DFT results

Task: estimate the DFT-r2SCAN result for SrBe3O4 in P-62c (remark: without LO-TO splitting).
Answer: highest Γ-point phonon frequency 1004 cm-1

Task: estimate the DFT-r2SCAN result for the complex formed by a gallium-for-silicon substitution and a titanium-for-silicon substitution in 4H-SiC in P63mc.
Answer: E_bind (positive if bound) for (Ga_Si–Ti_Si)^0 from Ga_Si^0 + Ti_Si^0 0.02 eV and E_bind (positive if bound) for (Ga_Si–Ti_Si)^1- from Ga_Si^1- + Ti_Si^0 0.06 eV

Q: What does rev-vdW-DF2 give for FrRb2Ag3Bi2 in R-3m?
A: The formation energy is -0.27 eV per atom.

Q: What does r²SCAN+rVV10 give for a-Ti0.39Al0.32Zr0.29O1.84 (remark: a learned potential made the glass)?
A: The gravimetric density is 4.241 g/cc, the elastic modulus is 135.906 GPa, the mean cation coordination number is 5.567, the avg. bond length is 1.970 Å and the energy of formation ΔEf is -3.378 eV per atom.

Task: estimate the DFT-r2SCAN result for LaCo2SiP in I4mm.
Answer: reflectivity at 450 nm 40 %, reflectivity at 550 nm 41 %, reflectivity at 633 nm 45 % and reflectivity at 650 nm 46 %

Q: What does DFT-r2SCAN give for Nb12Pt3In in Pmmm?
A: The imaginary part of the interband dielectric function at 0.5 eV is 110, the imaginary part of the interband dielectric function at 0.75 eV is 84, the imaginary part of the interband dielectric function at 1 eV is 71, the imaginary part of the interband dielectric function at 1.25 eV is 56, the imaginary part of the interband dielectric function at 1.5 eV is 44 and the imaginary part of the interband dielectric function at 2 eV is 32.

Q: What does r²SCAN + SOC give for conduction electrons in CdSnGeAsP in P1 (remark: The undoped crystal's own electrons and holes change the coefficient by 10 μV/K or more up to 10²⁰ per cm³ at 300 K, up to 10²⁰ at 600 K and up to 10²⁰ at 900 K, and the second set's often at heavier doping and lower temperature too. Those values hang on the overlap, and on giving electrons and holes the same relaxation time. r2SCAN can close a real gap. HSE06 gives these bands a gap of 0.04 eV)?
A: The max. power factor/τ (T = 300 K) is 7.8 ×10¹⁰ W/(m K² s), the max. power factor/τ (T = 600 K) is 25 ×10¹⁰ W/(m K² s) and the max. power factor/τ (T = 900 K) is 44 ×10¹⁰ W/(m K² s).

Q: What does DFT-HSE06 give for Li14Mn2S9 in P-3?
A: The calculated direct band gap is 3.92 eV.